## Pt7AlSi2 [I4/mmm]
r²SCAN results
interband contribution to ε_2 at 3 eV: 14
interband contribution to ε_2 at 5 eV: 6.9

## YPd2P2 [I4/mmm]
r²SCAN results
interband contribution to ε_2 at 3 eV: 12
interband contribution to ε_2 at 5 eV: 6.8

## SrRh6P4 [P-6m2]
r²SCAN results
interband contribution to ε_2 at 0.5 eV: 54
interband contribution to ε_2 at 0.75 eV: 29
interband contribution to ε_2 at 1 eV: 18
interband contribution to ε_2 at 1.25 eV: 17
interband contribution to ε_2 at 1.5 eV: 20
interband contribution to ε_2 at 2 eV: 21

## Ta2PdTe5 [Cmcm]
r²SCAN+rVV10 results
interband contribution to ε_2 at 3 eV: 9.7
interband contribution to ε_2 at 5 eV: 8.5

## RbPbBi [Imm2]
r²SCAN+rVV10 results
interband contribution to ε_2 at 3 eV: 3.5
interband contribution to ε_2 at 5 eV: 6.6

## TaW3Mo4 [Pmmm]
r²SCAN results
interband contribution to ε_2 at 3 eV: 24
interband contribution to ε_2 at 5 eV: 23

## CoBe12 [I4/mmm]
r²SCAN results
interband contribution to ε_2 at 3 eV: 18
interband contribution to ε_2 at 5 eV: 10

## PtAu3 [R-3m]
r²SCAN results
interband contribution to ε_2 at 0.5 eV: 85
interband contribution to ε_2 at 0.75 eV: 35
interband contribution to ε_2 at 1 eV: 19
interband contribution to ε_2 at 1.25 eV: 16
interband contribution to ε_2 at 1.5 eV: 14
interband contribution to ε_2 at 2 eV: 14

## Zr2Pd3Cu4 [C2/m]
r²SCAN results
interband contribution to ε_2 at 3 eV: 18
interband contribution to ε_2 at 5 eV: 9.8

## Sc2Mg3Ag3 [R3m]
r²SCAN results
interband contribution to ε_2 at 3 eV: 7.7
interband contribution to ε_2 at 5 eV: 8.5

## Mg4IrCu [I422]
r²SCAN results
interband contribution to ε_2 at 0.5 eV: 85
interband contribution to ε_2 at 0.75 eV: 68
interband contribution to ε_2 at 1 eV: 70
interband contribution to ε_2 at 1.25 eV: 36
interband contribution to ε_2 at 1.5 eV: 23
interband contribution to ε_2 at 2 eV: 15

## NiPtZn3 [C2/c]
r²SCAN results
interband contribution to ε_2 at 3 eV: 10
interband contribution to ε_2 at 5 eV: 7.1

## Pd3Au3Te8 [R-3m]
r²SCAN+rVV10 results
interband contribution to ε_2 at 3 eV: 7.4
interband contribution to ε_2 at 5 eV: 6.9

## Ti3Ir [Immm]
r²SCAN results
interband contribution to ε_2 at 3 eV: 16
interband contribution to ε_2 at 5 eV: 12

## Au4Al3Sn [Pmm2]
r²SCAN results
interband contribution to ε_2 at 3 eV: 13
interband contribution to ε_2 at 5 eV: 4.1

## ScIr4CuGa2 [P4/mmm]
r²SCAN results
interband contribution to ε_2 at 0.5 eV: 29
interband contribution to ε_2 at 0.75 eV: 20
interband contribution to ε_2 at 1 eV: 19
interband contribution to ε_2 at 1.25 eV: 15
interband contribution to ε_2 at 1.5 eV: 16
interband contribution to ε_2 at 2 eV: 19

## Sr4Cu3Au [Pmm2]
r²SCAN results
interband contribution to ε_2 at 3 eV: 4.9
interband contribution to ε_2 at 5 eV: 2.5

## AuZnIn4 [P4/mmm]
r²SCAN results
interband contribution to ε_2 at 3 eV: 9.1
interband contribution to ε_2 at 5 eV: 2.6

## Y2Rh5AgB2 [P4/mbm]
r²SCAN results
interband contribution to ε_2 at 3 eV: 12
interband contribution to ε_2 at 5 eV: 10

## Y3Mg3Cu2Au [P-62m]
r²SCAN results
interband contribution to ε_2 at 0.5 eV: 94
interband contribution to ε_2 at 0.75 eV: 45
interband contribution to ε_2 at 1 eV: 26
interband contribution to ε_2 at 1.25 eV: 21
interband contribution to ε_2 at 1.5 eV: 22
interband contribution to ε_2 at 2 eV: 18

## Hf3NiRh2Ga3 [P-62m]
r²SCAN results
interband contribution to ε_2 at 0.5 eV: 26
interband contribution to ε_2 at 0.75 eV: 25
interband contribution to ε_2 at 1 eV: 16
interband contribution to ε_2 at 1.25 eV: 29
interband contribution to ε_2 at 1.5 eV: 29
interband contribution to ε_2 at 2 eV: 22

## CaCo2Ga2 [I4/mmm]
r²SCAN results
interband contribution to ε_2 at 3 eV: 9.6
interband contribution to ε_2 at 5 eV: 5.3

## LaCuGe [P63/mmc]
r²SCAN results
interband contribution to ε_2 at 3 eV: 13
interband contribution to ε_2 at 5 eV: 10

## Nb5ZnB2 [I4/mcm]
r²SCAN results
interband contribution to ε_2 at 3 eV: 19
interband contribution to ε_2 at 5 eV: 12

## LaMgAgSn2 [I-4m2]
r²SCAN results
interband contribution to ε_2 at 3 eV: 14
interband contribution to ε_2 at 5 eV: 7.3

## BaPdP [P213]
r²SCAN results
interband contribution to ε_2 at 0.5 eV: 52
interband contribution to ε_2 at 0.75 eV: 38
interband contribution to ε_2 at 1 eV: 14
interband contribution to ε_2 at 1.25 eV: 5.7
interband contribution to ε_2 at 1.5 eV: 4.8
interband contribution to ε_2 at 2 eV: 17

## Nb4AuC2 [Cmcm]
r²SCAN results
interband contribution to ε_2 at 0.5 eV: 57
interband contribution to ε_2 at 0.75 eV: 53
interband contribution to ε_2 at 1 eV: 47
interband contribution to ε_2 at 1.25 eV: 39
interband contribution to ε_2 at 1.5 eV: 31
interband contribution to ε_2 at 2 eV: 23

## PdZr6N4 [Cmcm]
r²SCAN results
interband contribution to ε_2 at 3 eV: 8.2
interband contribution to ε_2 at 5 eV: 7.6

## Fe7Ni [Im-3m]
r²SCAN results
interband contribution to ε_2 at 0.5 eV: 53
interband contribution to ε_2 at 0.75 eV: 36
interband contribution to ε_2 at 1 eV: 25
interband contribution to ε_2 at 1.25 eV: 28
interband contribution to ε_2 at 1.5 eV: 21
interband contribution to ε_2 at 2 eV: 19

## Ta2RhPt [I4/mmm]
r²SCAN results
interband contribution to ε_2 at 3 eV: 16
interband contribution to ε_2 at 5 eV: 13

## YSc2S4 [Cmcm]
r²SCAN results
interband contribution to ε_2 at 3 eV: 0.40
interband contribution to ε_2 at 5 eV: 7.7

## La2Rh5Zn12 [R-3m]
r²SCAN results
interband contribution to ε_2 at 3 eV: 12
interband contribution to ε_2 at 5 eV: 6.5